At the r²SCAN level, SnNi4La2Sb3 (P-4m2, no. 115) shows an electrons per atom (filled shells, Sn 5s) of 1.4, a band centre from the Fermi level (filled shells, Sn 5s) of -7.69 eV, an electrons per atom (filled shells, Sn 5p) of 2.8, a band centre from the Fermi level (filled shells, Sn 5p) of -3.39 eV, an electrons per atom (filled shells, Sb 5s) of 1.5 and a band centre from the Fermi level (filled shells, Sb 5s) of -10.11 eV.
According to r2SCAN+rVV10, cerium diantimonide (Cmce, no. 64) has an electrons per atom (filled shells, Sb 5p) of 3.4 and a band centre from the Fermi level (filled shells, Sb 5p) of -2.37 eV.
At the r²SCAN level, Au3Ag2F6 (R-3c, no. 167) shows an electrons per atom (filled shells, Ag 4d) of 9.8, a band centre from the Fermi level (filled shells, Ag 4d) of -1.73 eV, an electrons per atom (filled shells, Au 5d) of 9.4, a band centre from the Fermi level (filled shells, Au 5d) of -3.40 eV, an electrons per atom (filled shells, F 2p) of 5.6 and a band centre from the Fermi level (filled shells, F 2p) of -4.48 eV.
At the r²SCAN level, InRuTh (C2/m, no. 12) shows an electrons per atom (filled shells, Th 6d) of 2.6, a band centre from the Fermi level (filled shells, Th 6d) of -2.53 eV, an electrons per atom (filled shells, Th 5f) of 0.6, a band centre from the Fermi level (filled shells, Th 5f) of -1.73 eV, an electrons per atom (filled shells, Ru 4d) of 7.3 and a band centre from the Fermi level (filled shells, Ru 4d) of -2.34 eV.
According to r²SCAN, FrSbP2O8 (P-3, no. 147) has an electrons per atom (filled shells, Sb 5s) of 0.7, a band centre from the valence band top (filled shells, Sb 5s) of -10.14 eV, an electrons per atom (filled shells, Sb 5p) of 1.1, a band centre from the valence band top (filled shells, Sb 5p) of -6.88 eV, an electrons per atom (filled shells, P 3p) of 1.1 and a band centre from the valence band top (filled shells, P 3p) of -5.08 eV.
At the r2SCAN+rVV10 level, Ti2Ba5As6 (Pbam, no. 55) shows an electrons per atom (filled shells, Ba 5p) of 6.0, a band centre from the valence band top (filled shells, Ba 5p) of -13.25 eV, an electrons per atom (filled shells, Ti 3d) of 2.7, a band centre from the valence band top (filled shells, Ti 3d) of -1.56 eV, an electrons per atom (filled shells, As 4s) of 1.8 and a band centre from the valence band top (filled shells, As 4s) of -9.54 eV.
At the r²SCAN level, PtBa (P63/mmc, no. 194) shows an electrons per atom (filled shells, Ba 5p) of 6.0, a band centre from the Fermi level (filled shells, Ba 5p) of -13.89 eV, an electrons per atom (filled shells, Pt 5d) of 9.4 and a band centre from the Fermi level (filled shells, Pt 5d) of -2.82 eV.
At the r2SCAN+U level, V5Ca3O12 (C2/c, no. 15) shows an electrons per atom (filled shells, V 3d) of 3.1, a band centre from the valence band top (filled shells, V 3d) of -3.75 eV, an electrons per atom (filled shells, O 2p) of 5.0 and a band centre from the valence band top (filled shells, O 2p) of -4.71 eV.
At the r2SCAN+U level, SnCr2RbO8 (C2/m, no. 12) shows an electrons per atom (filled shells, Sn 5p) of 0.8, a band centre from the Fermi level (filled shells, Sn 5p) of -6.60 eV, an electrons per atom (filled shells, O 2p) of 4.8 and a band centre from the Fermi level (filled shells, O 2p) of -4.46 eV.
At the r2SCAN+rVV10 level, KLaMgBr6 (P-31c) shows an electrons per atom (filled shells, K 3p) of 6.0, a band centre from the valence band top (filled shells, K 3p) of -11.53 eV, an electrons per atom (filled shells, La 5d) of 1.6, an electrons per atom (filled shells, La 4f) of 0.2, a band centre from the valence band top (filled shells, La 4f) of -0.56 eV and an electrons per atom (filled shells, Br 4p) of 5.6.
According to r²SCAN, chalcopyrite AgGaS2 (I-42d) has an electrons per atom (filled shells, Ag 4d) of 9.8, a band centre from the valence band top (filled shells, Ag 4d) of -2.90 eV, an electrons per atom (filled shells, Ga 4s) of 1.0, a band centre from the valence band top (filled shells, Ga 4s) of -8.11 eV, an electrons per atom (filled shells, Ga 4p) of 1.7 and an electrons per atom (filled shells, S 3p) of 4.7.
At the r²SCAN level, Ga6CuBa (P4/mmm, no. 123) shows an electrons per atom (filled shells, Ba 5p) of 5.9, a band centre from the Fermi level (filled shells, Ba 5p) of -13.50 eV, an electrons per atom (filled shells, Cu 3d) of 9.7, a band centre from the Fermi level (filled shells, Cu 3d) of -3.56 eV, an electrons per atom (filled shells, Ga 4s) of 1.1 and a band centre from the Fermi level (filled shells, Ga 4s) of -6.46 eV.
At the r²SCAN level, Zn7Ga3 (P-1) shows an electrons per atom (filled shells, Zn 3d) of 10, a band centre from the Fermi level (filled shells, Zn 3d) of -7.92 eV, an electrons per atom (filled shells, Ga 4s) of 1.5, a band centre from the Fermi level (filled shells, Ga 4s) of -6.70 eV, an electrons per atom (filled shells, Ga 4p) of 3.1 and a band centre from the Fermi level (filled shells, Ga 4p) of -3.91 eV.
At the r²SCAN level, Al3Au6Sr2 (R-3c, no. 167) shows an electrons per atom (filled shells, Au 5d) of 9.7, a band centre from the Fermi level (filled shells, Au 5d) of -4.93 eV, an electrons per atom (filled shells, Al 3p) of 2.6 and a band centre from the Fermi level (filled shells, Al 3p) of -3.57 eV.
At the r²SCAN level, Mg6Au5In (Immm) shows an electrons per atom (filled shells, Au 5d) of 9.8, a band centre from the Fermi level (filled shells, Au 5d) of -5.09 eV, an electrons per atom (filled shells, In 5s) of 1.6, a band centre from the Fermi level (filled shells, In 5s) of -5.92 eV, an electrons per atom (filled shells, In 5p) of 3.3 and a band centre from the Fermi level (filled shells, In 5p) of -3.15 eV.
At the r2SCAN+rVV10 level, molybdenum difluoride dioxide (Pmc21, no. 26) shows an electrons per atom (filled shells, Mo 4d) of 3.2, a band centre from the valence band top (filled shells, Mo 4d) of -4.29 eV, an electrons per atom (filled shells, O 2p) of 4.6, a band centre from the valence band top (filled shells, O 2p) of -2.38 eV, an electrons per atom (filled shells, F 2p) of 5.4 and a band centre from the valence band top (filled shells, F 2p) of -2.86 eV.